Simulation summary

Formula, Symmetry, Method, Electronic DOS in a window of about ±0.4 eV centered on the Fermi energy [states/eV per atom], Shear modulus (VRH average) [GPa], Isotropic Young's modulus in the Voigt–Reuss–Hill (VRH) scheme [GPa], Highest Gamma-point phonon wavenumber of the calculated cell [1/cm], Mixing enthalpy with respect to Cmmm CaLa2Ni2 and Cmmm CaLa2Co2 [meV/atom], VRH Poisson's ratio
Ca2La4CoNi3, Cm, PBEsol, 0.896, 14.19, 38.23, 170.6, -0.744, 0.347